1. rock-salt AgF (space group Fm-3m), electrons: HSE06 + spin-orbit coupling Seebeck coefficient (1e+18 cm⁻³ doping, 300 K) -384 uV/K, Seebeck coefficient (1e+19 cm⁻³ doping, 300 K) -195 uV/K, Seebeck coefficient (1e+20 cm⁻³ doping, 300 K) -59 uV/K
2. CuSc2B4O10 (space group P21/c), at 300 K: DFT-r2SCAN median heat-carrier MFP 37 nm, median velocity of the phonons responsible for heat conduction 4.5 km s⁻¹, median τ of heat-carrying phonons 8.4 ps
3. La3Ti4O12 (space group Amm2): r²SCAN+U DOS at EF 0.17 per eV per atom
4. C8H2Cl5N (space group P2_1/m): r²SCAN+rVV10 energy above the convex hull 194 meV atom⁻¹, E_coh 4.91 eV/atom, theoretical density 1.93 g cm⁻³
5. EuGa2O4 (space group Ama2): DFT-r2SCAN μ_0M_s 0.80 T, spin polarization at EF 92 %
6. Ce2O2Te (space group P-3m1): DFT-PBEsol lattice parameter a 3.986 Å, c 7.352 Å, theoretical density 7.219 g cm⁻³, mean nearest-neighbour distance 2.494 Å
7. Mo4Te3 (space group P21/m): r²SCAN+rVV10 heat of formation -0.15 eV/atom
8. 6H-ZnS (space group P63mc), S on Zn's site, site 2a at 0 0 0: DFT-HSE06 zero-phonon transition energy for hole capture by the q = -1 defect 2.03 eV, relaxation energy for hole capture in charge state -1 1.12 eV, average vibrational quantum for hole capture by a center of charge -1 24 meV, Huang–Rhys factor S (lower bound, hole capture, q = -1) 47.4, classical barrier ΔEb for non-radiative hole capture in the -1 charge state 0.19 eV, luminescence peak if a centre of charge -1 captures a hole radiatively 0.92 eV
9. BaPdP2 (space group Cmcm): DFT-r2SCAN plasma frequency ωp 3.91 eV, RMS Fermi velocity 6.26 ×10⁵ m/s, figure of merit ρ0λ 21.8 ×10⁻¹⁶ Ω m², minimum plasma frequency 2.09 eV, maximum plasma energy ħω_p 5.04 eV, ρ × λ (best axis) 14.6 ×10⁻¹⁶ Ω m²
10. Hg2PO3F (space group Ibam): r²SCAN+rVV10 calculated VBM–CBM gap 2.06 eV
11. Al-Zr-Hf-O glass (cation ratio Al:Zr:Hf = 63:27:10): r²SCAN with HSE06's shift (remark: a learned potential made the glass) calculated band gap energy by the Tauc method 5.537 eV, n at 633 nm 1.900
12. SrFe2O6 (space group P-31m): DFT-PBEsol (remark: not the ground state) cell volume per atom 12.2 Å³/atom
13. VRh2Ir (space group Amm2): DFT-r2SCAN absorptive part ε2 of the interband dielectric function averaged from 800 to 2500 nm 48
14. Ba3Zn2In2 (space group C2/m): DFT-r2SCAN intensity reflection coefficient at 450 nm 47 %, intensity reflection coefficient at 550 nm 44 %, intensity reflection coefficient at 633 nm 53 %, intensity reflection coefficient at 650 nm 56 %
15. VCo4Ga5 (space group P4/mmm): DFT-r2SCAN cell volume per atom 12.2 Å³/atom
16. Ca2Rh2Sb (space group C2/c): DFT-r2SCAN Ca-3d N(EF) per eV per Ca atom 0.11, Rh-4d N(EF) per eV per Rh atom 0.25, Sb-5s N(EF) per eV per Sb atom 0.030, Sb-5p N(EF) per eV per Sb atom 0.20